DFT results

| Crystal | Symmetry | Theory | Remark | Result | expt. |
|---|---|---|---|---|---|
| NaFe3Al6Si6O21(BO3)3F | R3m | r2SCAN+U | - | hull distance 14 meV atom⁻¹; calculated density 3.34 g/cm^3 | density = 3.31 g/cm³ (buergerite) |
| ZnSb2F8 | No. 12 | r2SCAN+rVV10 | - | hull distance 24 meV atom⁻¹; E_coh 3.82 eV atom⁻¹; calculated density 4.93 g/cm^3; ΔEf with SOC -2.507 eV atom⁻¹ | - |
| tachyhydrite (CaMg2Cl6·12H2O) | - | r2SCAN+rVV10 | - | hull distance 5 meV atom⁻¹; E_coh 3.69 eV atom⁻¹; calculated density 1.74 g/cm^3 | density = 1.667 g/cm³ (tachyhydrite, specific gravity) |
| KBSe4 | No. 15 | r2SCAN+rVV10 | - | hull distance 48 meV atom⁻¹; E_coh 3.51 eV atom⁻¹; calculated density 3.69 g/cm^3 | - |
| SrLaMgTaO6 | No. 7 | r2SCAN meta-GGA | - | hull distance 0.0 meV atom⁻¹; E_coh 6.65 eV atom⁻¹; calculated density 6.90 g/cm^3; ΔEf with SOC -3.402 eV atom⁻¹ | - |
| CePuH2Br4 | P-6m2 | r2SCAN+rVV10 | - | hull distance 2 meV atom⁻¹; E_coh 3.97 eV atom⁻¹; calculated density 6.11 g/cm^3 | - |
| NaHIBr | Cm | r2SCAN+rVV10 | - | hull distance 68 meV atom⁻¹; E_coh 2.43 eV atom⁻¹; calculated density 3.46 g/cm^3; ΔEf with SOC -0.825 eV atom⁻¹ | - |
| monoclinic K1.5Na0.5CrO4 | - | r2SCAN meta-GGA | - | hull distance 0.0 meV atom⁻¹; E_coh 4.52 eV atom⁻¹; calculated density 2.82 g/cm^3 | K1.5Na0.5CrO4 (hexagonal, P-3m1): density = 2.767 g/cm³ |
| Bi2CdGeO6 | No. 14 | r2SCAN meta-GGA | - | hull distance 0.0 meV atom⁻¹; E_coh 4.15 eV atom⁻¹; calculated density 7.68 g/cm^3; ΔEf with SOC -1.404 eV atom⁻¹ | - |
| LiMnF5 | No. 59 | r2SCAN+U | - | hull distance 36 meV atom⁻¹; calculated density 3.04 g/cm^3 | - |
| Cd2(SO4)(OH)2 | No. 14 | r2SCAN meta-GGA | - | hull distance 0.0 meV atom⁻¹; E_coh 3.83 eV atom⁻¹; calculated density 4.52 g/cm^3 | Cd2(SO4)(OH)2 (β, C2/c): density = 4.56 g/cm³ |
| FePO4 | No. 7 | r2SCAN+U | - | hull distance 34 meV atom⁻¹; calculated density 2.66 g/cm^3 | FePO4 (α, P3121): density = 3.05 g/cm³ |
| Ag3SbI2Cl6 | No. 12 | r2SCAN+rVV10 | - | hull distance 53 meV atom⁻¹; E_coh 2.57 eV atom⁻¹; calculated density 4.67 g/cm^3; ΔEf with SOC -0.642 eV atom⁻¹ | - |
| Ca3Mn2Ge3O12 | No. 88 | r2SCAN+U | - | hull distance 0.0 meV atom⁻¹; calculated density 4.53 g/cm^3 | Ca3Mn2Ge3O12 (garnet, Ia-3d): density = 4.54 g/cm³ (X-ray density) |
| Li2SnSe3·7H2O | No. 2 | r2SCAN+rVV10 | - | hull distance 0.0 meV atom⁻¹; E_coh 3.56 eV atom⁻¹; calculated density 2.57 g/cm^3; ΔEf with SOC -1.064 eV atom⁻¹ | density = 2.501 g/cm³ (triclinic, calculated from X-ray cell) |
| SmHoS2Br2 | Pmm2 | r2SCAN+rVV10 | 4f levels left out | hull distance 34 meV atom⁻¹; calculated density 5.06 g/cm^3 | - |
| C4H10N4Si | No. 4 | r2SCAN+rVV10 | - | hull distance 299 meV atom⁻¹; E_coh 4.22 eV atom⁻¹; calculated density 1.26 g/cm^3 | - |
| BaCeAlS4 | No. 11 | r2SCAN+rVV10 | - | hull distance 11 meV atom⁻¹; E_coh 5.32 eV atom⁻¹; calculated density 4.05 g/cm^3 | - |
| SrPbHf2O6 | No. 44 | r2SCAN meta-GGA | - | hull distance 14 meV atom⁻¹; E_coh 6.64 eV atom⁻¹; calculated density 8.99 g/cm^3; ΔEf with SOC -3.166 eV atom⁻¹ | - |
| Cs | No. 63 | r2SCAN meta-GGA | - | hull distance 0.0 meV atom⁻¹; E_coh 0.68 eV atom⁻¹; calculated density 1.77 g/cm^3 | Cs (Im-3m): cohesive energy = 78 kJ/mol, or 0.808 eV per atom (0 K), density = 1.91 g/cm³ (298 K, from structural data) |
| Ba3In(BO3)3 | No. 148 | r2SCAN meta-GGA | - | hull distance 0.0 meV atom⁻¹; E_coh 6.12 eV atom⁻¹; calculated density 5.27 g/cm^3 | - |
| K2MgO2 | Ibam | r2SCAN meta-GGA | - | hull distance 11 meV atom⁻¹; E_coh 3.71 eV atom⁻¹; calculated density 2.65 g/cm^3 | - |
| LiEu4(CN2)3I3 | No. 194 | r2SCAN meta-GGA | - | hull distance 0.0 meV atom⁻¹; E_coh 5.04 eV atom⁻¹; calculated density 5.52 g/cm^3; ΔEf with SOC -1.171 eV atom⁻¹ | - |
| Li3RhO4 | C2/m | r2SCAN meta-GGA | - | hull distance 0.0 meV atom⁻¹; E_coh 4.30 eV atom⁻¹; calculated density 4.44 g/cm^3 | - |
| Ba3Pu2MoO9 | No. 7 | r2SCAN+U | - | hull distance 26 meV atom⁻¹; calculated density 7.96 g/cm^3 | - |
| Ag4BrCl2F | No. 31 | r2SCAN+rVV10 | - | hull distance 55 meV atom⁻¹; E_coh 2.89 eV atom⁻¹; calculated density 5.94 g/cm^3 | - |
| Cs2ZrBr4F2 | C2/m | r2SCAN+rVV10 | - | hull distance 55 meV atom⁻¹; E_coh 4.19 eV atom⁻¹; calculated density 4.30 g/cm^3 | - |
| ordered BeGe0.5Si0.5As2 | No. 82 | r2SCAN meta-GGA | - | hull distance 0.0 meV atom⁻¹; E_coh 3.72 eV atom⁻¹; calculated density 4.49 g/cm^3 | - |
| TlPbScCl6 | No. 163 | r2SCAN+rVV10 | - | hull distance 44 meV atom⁻¹; E_coh 3.80 eV atom⁻¹; calculated density 4.02 g/cm^3; ΔEf with SOC -1.791 eV atom⁻¹ | - |
| AuIr(SO4)2 | C2/m | r2SCAN meta-GGA | - | hull distance 68 meV atom⁻¹; E_coh 4.20 eV atom⁻¹; calculated density 5.71 g/cm^3; ΔEf with SOC -0.939 eV atom⁻¹ | - |
| C7H8O2 | No. 14 | r2SCAN+rVV10 | - | hull distance 294 meV atom⁻¹; E_coh 4.77 eV atom⁻¹; calculated density 1.46 g/cm^3 | - |
| ordered Rb0.5K0.5AsS2 | No. 5 | r2SCAN+rVV10 | - | hull distance 44 meV atom⁻¹; E_coh 3.26 eV atom⁻¹; calculated density 2.87 g/cm^3 | - |